DFT results

Compound	Symmetry	Case	Functional	Result
hexagonal Co3Cu	#187	+0.8% (0001) biaxial strain	DFT (PBEsol)	unit-cell parameter a 2.481 Å; unit-cell edge length c 8.037 Å; ρ_calc 9.317 g/cm^3; average nearest-neighbour interatomic distance 2.429 Å; shortest Cu–neighbor distance in the first coordination shell 2.481 Å; maximum first-shell bond length around copper 2.524 Å
rhombohedral Cs4CaMg3F12	#166	-	r2SCAN meta-GGA	centroid of the Cs-projected phonon DOS 72 1/cm; centroid of the Ca-projected phonon DOS 234 1/cm; centroid of the Mg-projected phonon DOS 348 1/cm; centroid of the F-projected phonon DOS 253 1/cm
Ruddlesden-Popper Sr2SnO4	#139	electron transport	HSE06+SOC	maximum power factor per unit relaxation time (PF/τ) at 300 K 2.5 ×10¹⁰ W/(m K² s); maximum power factor per unit relaxation time (PF/τ) at 600 K 6.9 ×10¹⁰ W/(m K² s); maximum power factor per unit relaxation time (PF/τ) at 900 K 12 ×10¹⁰ W/(m K² s)
triclinic Na2BaCuF8	#2	-	r2SCAN meta-GGA	magnetization M 0.00 μB per atom
tetragonal Cu2MgO4	#88	-	r2SCAN meta-GGA	shear elastic modulus 71 GPa; E 183 GPa
InP4N7	Pmn21	electrons	r2SCAN+SOC	maximum power factor per unit relaxation time (PF/τ) at 300 K 22 ×10¹⁰ W/(m K² s); maximum power factor per unit relaxation time (PF/τ) at 600 K 42 ×10¹⁰ W/(m K² s); maximum power factor per unit relaxation time (PF/τ) at 900 K 52 ×10¹⁰ W/(m K² s)
Cu22OTe16	Cm	-	r2SCAN meta-GGA	ρ_calc 7.22 g/cm^3; energy above the lowest-energy combination of other phases 50 meV atom⁻¹; E_coh 3.27 eV atom⁻¹; total density of states (TDOS) at E_F 0.42 per eV per atom
hexagonal WTaRu6	#187	-	HSE06 hybrid DFT	near-Fermi-level density of states (DOS, window half-width ≈ 0.2 eV) 0.923 states/eV per atom
tetragonal Ca2CuFeO3S	#129	V_S^{0}, S-rich growth conditions	r2SCAN meta-GGA	formation energy without structural relaxation 3.39 eV; ΔM_tot 0.0 μ_B
α-YSF	P4/nmm	F on S's site	HSE06 hybrid DFT	donor level (+1/0) above E_v 2.26 eV; donor ionization energy (+1/0) 0.02 eV
tetragonal CuV2Si2	#127	-	PBEsol+DMFT	largest paramagnetic-state d-shell local moment at long times 0.521 μ_B; instantaneous d-shell moment (maximum over sites) 1.949 μ_B; mass enhancement m*/m 1.448
MgCdTe2	Pmn21	(100) surface, ending in MgCdTe2 over MgCdTe2	r2SCAN+rVV10	surface energy 0.39 J m-2